We ran r2SCAN on cubic Au2Sc6CO [Fm-3m] and found that its reflectance at 450 nm is 43 %, its reflectance at 550 nm is 43 %, its reflectance at 633 nm is 45 % and its reflectance at 650 nm is 44 %.

When cubic Ta3UK4O12 [Im-3m] is calculated with r²SCAN+U, the energy above the ground-state hull is 29 meV atom⁻¹ and the mass density is 6.94 g cm⁻³.

We ran r²SCAN with HSE06 band edges on Al_Ge in monoclinic AlAgGe2O6 [C2/c] (remark: further charges may be stable) and found that its number of unpaired electrons (q = 0) is 1 and its number of unpaired electrons (q = -1) is 0.00.

We ran HSE06 on monoclinic Hg2TlCsF8 [P2/m] and found that its theoretical bandgap is 3.6 eV.